Computed values

Hf2SiO (P63/mmc)
functional: BEEF-vdW
volume of the conventional unit cell (8 atoms): 118.0 Å³

zinc blende ZnS
functional: rVV10
volume of the conventional unit cell: 162.6 Å³
number of atoms in the cell: 8

iridarsenite (IrAs2) (P21/c)
functional: MACE-MPA-0+D3(BJ) (machine-learned potential)
volume of the conventional unit cell: 210.3 Å³
number of formula units Z: 4
volume per atom: 17.52 Å³

CuZnO2 (P3m1)
functional: PBEsol
volume of the conventional unit cell (8 atoms): 91.99 Å³

Rb3Sb2Br9 (P-3m1)
functional: optB86b-vdW
volume of the conventional unit cell: 500.2 Å³
number of formula units Z: 1

ordered ZnSn0.5Ge0.5As2 (C2)
functional: r²SCAN
volume of the conventional unit cell (16 atoms): 382.7 Å³
volume per atom: 23.92 Å³

Ti2NbZn (F-43m)
functional: r²SCAN
volume of the conventional unit cell (Z = 4): 267.2 Å³

Y2CuGa (Amm2)
functional: r²SCAN
volume of the conventional unit cell (8 atoms): 181.6 Å³

CaMg4Pd2 (P42/mnm)
functional: r²SCAN
volume of the conventional unit cell (Z = 2): 294.3 Å³

RuAuSb6 (C2/m)
functional: r²SCAN+rVV10
volume of the conventional unit cell (32 atoms): 845.8 Å³

FeVO3 (R3c)
functional: r²SCAN
volume of the conventional unit cell (hexagonal axes): 299.9 Å³
number of atoms in the cell: 30

ordered HMg0.5Hg0.5OF (Pm)
functional: PBEsol
volume of the conventional unit cell: 83.68 Å³
number of atoms in the cell: 8